Within HSE06, Ga<sub>2</sub>BiAsO<sub>8</sub> (space group Cmmm) (on the lattice of Ga2BiSbO8) is found to have a calculated electronic band gap of 0.7 eV.